{"compound": "Zr₃Rh₂", "space_group": "P6₃mc, No. 186", "method": "r²SCAN", "magnetic moment per formula unit [μB]": 0.00}
{"compound": "CoFeMoO6", "space_group": "P-421m", "method": "r2SCAN+rVV10", "magnetic moment per formula unit [μB]": 0.00}
{"compound": "Ag₄Ga", "space_group": "I4/m, No. 87", "method": "OFR2", "magnetic moment per formula unit [μB]": 0.00}
{"compound": "CsCrP2Te7", "space_group": "C2", "method": "SCAN", "remark": "another spin order may be lower", "magnetic moment per formula unit [μB]": 3.00}
{"compound": "Fe₂Ni₃", "space_group": "I4/mmm, No. 139", "method": "r²SCAN", "magnetic moment per formula unit [μB]": 7.67}
{"compound": "Mg₂PtO₄", "space_group": "Imma, No. 74", "method": "r2SCAN+rVV10", "magnetic moment per formula unit [μB]": 0.00}
{"compound": "Zn₂AlO₂N", "space_group": "Cmc2₁, No. 36", "method": "r²SCAN", "magnetic moment per formula unit [μB]": 0.00}
{"compound": "PbMgO₃", "space_group": "R-3, No. 148", "method": "r²SCAN", "magnetic moment per formula unit [μB]": 0.00}
{"compound": "Zr₄NiGe", "space_group": "I422, No. 97", "method": "PBEsol", "magnetic moment per formula unit [μB]": 0.00}
{"compound": "MgAl₂GeN₄", "space_group": "Pmn2₁, No. 31", "method": "HSE06", "magnetic moment per formula unit [μB]": 0.00}
{"compound": "NbMn₂As", "space_group": "Fm-3m, No. 225", "method": "PBE", "magnetic moment per formula unit [μB]": 0.00}
{"compound": "Nb8AsSe", "space_group": "P4/nmm", "method": "r²SCAN", "magnetic moment per formula unit [μB]": 0.00}